DFT results

Formula; Symmetry; System; Theory; Remark; Result
C13H8AgF3N2O3S2; P-1; self-trapped electron; r²SCAN+rVV10; the carrier may be free; "trapping energy 0.21 eV; level below conduction band 0.47 eV; distortion energy 0.26 eV"
tetragonal LaHfCo; P4/nmm; -; DFT (r2SCAN); -; "mean Bader charge (La) 0.86 e; mean Bader charge (Hf) 1.07 e; mean Bader charge (Co) -1.94 e"
orthorhombic SrFe₂O₄; Cmc2₁; -; DFT (r2SCAN); -; "density 4.45 g/cm³; energy above competing phases -26 meV/atom; cohesive energy 5.38 eV/atom"
Ba2IrZnN; P4/mmm; -2% uniaxial strain along [110]; HISS; -; lowest optical phonon at the zone centre (negative if imaginary) 24.42 cm⁻¹
InSiP3; Pnma; at 600 K; DFT (r2SCAN); -; "median speed (heat carriers along the worst direction) 2.5 km/s; median lifetime (heat carriers along the worst direction) 11 ps"
AuCu3-type uranium trialuminide; -; (111)-oriented surface, 12.2 Å thick layer; DFT (PBEsol); "not the ground state; doubtful"; net magnetic moment 0.2 μB per atom
FeAl2SnO6; P1; -; r²SCAN+U; -; largest spin moment within a sphere 3.41 μB
CaSn4Te5; I4/mmm; -; r²SCAN with spin–orbit coupling; -; "valence spin splitting 0.00 meV; valence spin splitting coefficient α 0.00 eV Å; conduction spin splitting 0.00 meV; conduction spin splitting coefficient α 0.00 eV Å"
amorphous B77N23 at 2.169 g/cm³; -; -; r²SCAN+rVV10; a learned potential made the glass; "Young's modulus 228.124 GPa; mean coordination 4.343; mean bond length 1.674 Å; formation energy -0.233 eV/atom; pressure -2.314 GPa"
calcium magnesium metasilicate diopside; -; lanthanum-on-calcium substitution, at the chemical potential limit most favorable to the defect; r²SCAN with HSE06 band edges; further charges may be stable; formation energy with Fermi level at valence band top (charge +1) -3.86 eV
double perovskite barium nickel tungstate; -; -; r²SCAN+D4; -; formation energy -2.7 eV per atom
tetragonal AgCd₂AlSe₄; I-42m; -; r²SCAN+rVV10; -; "vibrational free energy (50 K) 26 meV/atom; vibrational free energy (100 K) 19 meV/atom; vibrational free energy (200 K) -7 meV/atom; vibrational free energy (298 K) -43 meV/atom; vibrational free energy (600 K) -199 meV/atom; vibrational free energy (1000 K) -466 meV/atom"
trigonal MgHgZn₂S₄; P3m1; -; MACE-MPA-0+D3(BJ) (machine-learned potential); -; bulk modulus 67 GPa
D022 VPt₃; -; (101)-oriented surface, a half-occupied layer of V termination above Pt; DFT (r2SCAN); -; tensile surface stress averaged over directions 0.8 N/m
CaYAgTe3; P21/m; -; r²SCAN+rVV10; -; "electron density of states mass 0.48 m_e; effective density of conduction states at 300 K 8.3e+18 per cm³; distance to the next conduction band 0.27 eV; hole mass 0.46 m_e; hole density of states mass 0.77 m_e; effective density of valence states at 300 K 1.7e+19 per cm³"
tetragonal Ba₃Hf₂O₇; I4/mmm; -; DFT (r2SCAN); -; "elongation of the equilibrium shape 1; flatness of the equilibrium shape 1.79; share of the equilibrium shape on its main form of face 47 %; mean surface energy of the equilibrium shape 0.89 J/m²; formation energy of a 5 nm particle -3.397 eV per atom; sphericity of the equilibrium shape 0.85"